DFT results

DFT (r2SCAN) gives the lanthanum copper silicide LaCuSi$_{2}$ in No. 63 a convex hull distance ΔE$_{hull}$ of 15 meV/atom, a cohesion energy of 4.94 eV per atom, a density of states at the Fermi energy of 0.26 per eV per atom, a bare electronic specific heat coefficient γ of 2.44 mJ/(mol K²) and a mass per unit volume of 5.73 g/cm3.
DFT (r2SCAN) predicts that the Hf-Au-Zn compound HfAuZn in No. 187 has a convex hull distance ΔE$_{hull}$ of 50 meV/atom, a cohesion energy of 4.17 eV per atom, a density of states at the Fermi energy of 0.60 per eV per atom, a bare electronic specific heat coefficient γ of 4.23 mJ/(mol K²), a mass per unit volume of 14.01 g/cm3 and a formation energy E$_{f}$ calculated with spin–orbit coupling (SOC) of -0.447 eV per atom.
DFT (r2SCAN) predicts that the Ta-W compound Ta$_{9}$W in No. 11 has a convex hull distance ΔE$_{hull}$ of 10 meV/atom, a cohesion energy of 7.98 eV per atom, a density of states at the Fermi energy of 1.10 per eV per atom, a bare electronic specific heat coefficient γ of 25.8 mJ/(mol K²), a mass per unit volume of 16.9 g/cm3 and a formation energy E$_{f}$ calculated with spin–orbit coupling (SOC) of -0.020 eV per atom.
DFT (r2SCAN) predicts that LaNiPdSn2 in P4/nmm has a convex hull distance ΔE$_{hull}$ of 30 meV/atom, a cohesion energy of 4.54 eV per atom, a density of states at the Fermi energy of 0.60 per eV per atom, a bare electronic specific heat coefficient γ of 7.10 mJ/(mol K²), a mass per unit volume of 8.31 g/cm3 and a formation energy E$_{f}$ calculated with spin–orbit coupling (SOC) of -0.703 eV per atom.
DFT (r2SCAN) predicts that the La-Co-Ga compound La$_{2}$Co$_{3}$Ga in No. 69 has a convex hull distance ΔE$_{hull}$ of 144 meV/atom, a cohesion energy of 4.26 eV per atom, a density of states at the Fermi energy of 0.66 per eV per atom, a bare electronic specific heat coefficient γ of 9.30 mJ/(mol K²) and a mass per unit volume of 7.01 g/cm3.
PBEsol+DMFT predicts that NiAs-type NbS has an electronic specific-heat coefficient γ of 3.560 mJ/(mol K²).
DFT (r2SCAN) predicts that the Mg-Rh-Au compound MgRhAu in No. 63 has a convex hull distance ΔE$_{hull}$ of 114 meV/atom, a cohesion energy of 3.85 eV per atom, a density of states at the Fermi energy of 0.50 per eV per atom, a bare electronic specific heat coefficient γ of 3.57 mJ/(mol K²), a mass per unit volume of 11.33 g/cm3 and a formation energy E$_{f}$ calculated with spin–orbit coupling (SOC) of -0.329 eV per atom.
r2SCAN+rVV10 gives ordered Mg$_{0.5}$Hg$_{0.5}$SnP$_{2}$ in No. 82 a C$_{v}$(50 K) of 28.4 J/(mol K), a C$_{v}$(100 K) of 51.6 J/(mol K), a C$_{v}$(200 K) of 79.6 J/(mol K), a C$_{v}$(298 K) of 89.2 J/(mol K), a C$_{v}$(600 K) of 96.8 J/(mol K) and a C$_{v}$(1000 K) of 98.8 J/(mol K).
DFT (r2SCAN) gives the titanium telluride TiTe in No. 187 a convex hull distance ΔE$_{hull}$ of 111 meV/atom, a cohesion energy of 4.19 eV per atom, a density of states at the Fermi energy of 0.25 per eV per atom, a bare electronic specific heat coefficient γ of 1.18 mJ/(mol K²), a mass per unit volume of 6.86 g/cm3 and a formation energy E$_{f}$ calculated with spin–orbit coupling (SOC) of -0.701 eV per atom.
DFT (r2SCAN) predicts that the Mg-Zn-In compound Mg$_{2}$Zn$_{2}$In in No. 65 has a convex hull distance ΔE$_{hull}$ of 56 meV/atom, a cohesion energy of 1.85 eV per atom, a density of states at the Fermi energy of 0.32 per eV per atom, a bare electronic specific heat coefficient γ of 3.85 mJ/(mol K²) and a mass per unit volume of 5.12 g/cm3.
DFT (r2SCAN) predicts that the copper gallium selenide CuGaSe$_{2}$ in No. 156 has a C$_{v}$(50 K) of 36.0 J/(mol K), a C$_{v}$(100 K) of 68.4 J/(mol K), a C$_{v}$(200 K) of 89.6 J/(mol K), a C$_{v}$(298 K) of 94.8 J/(mol K), a C$_{v}$(600 K) of 98.4 J/(mol K) and a C$_{v}$(1000 K) of 99.2 J/(mol K).
r2SCAN+rVV10 predicts that a-Ge$_{0.5}$Se$_{0.5}$ (remark: a learned potential made the glass) has a vibrational contribution to the entropy at 300 K of 4.79 k_B per atom and a zero-point energy per atom of 26.7 meV/atom.
DFT (r2SCAN) predicts that the barium copper phosphide BaCuP in No. 187 has a lowest q = 0 optical phonon frequency ν$_{opt}$ (minus sign if imaginary) of 111.1 cm⁻¹, a direction-averaged CLTE at 300 K of 14.64 ppm/°C, an in-plane (⊥ c) coefficient of linear thermal expansion at 300 K of 13.80 ppm/°C, a linear thermal expansivity along c at 300 K of 16.33 ppm/°C, a Grüneisen constant γ at 300 K of 1.626 and a Cp (300 K) of 72.63 J/(mol K).
PET-MAD, harmonic, at constant volume, on a structure that the potential relaxed and DFT didn't predicts that MgBeTe2 in P3 has a harmonic heat capacity at 298 K by a learned potential of 88.8 J/(mol K).
PBEsol+DMFT predicts that SrRu2O6 in P-31m has an electronic specific-heat coefficient γ of 9.441 mJ/(mol K²).
r2SCAN+rVV10 predicts that Y4SiBiSe2 in P2/m has a convex hull distance ΔE$_{hull}$ of 62 meV/atom, a cohesion energy of 5.32 eV per atom, a density of states at the Fermi energy of 0.25 per eV per atom, a bare electronic specific heat coefficient γ of 4.72 mJ/(mol K²), a mass per unit volume of 5.98 g/cm3 and a formation energy E$_{f}$ calculated with spin–orbit coupling (SOC) of -1.549 eV per atom.